AgBiCl6 (space group R-3) by r2SCAN+rVV10 => net magnetic moment 0.00 μB/formula unit
tetragonal ZnCu2SiTe4 (space group I-4, no. 82) by DFT-r2SCAN => total spin moment per formula unit 0.00 μB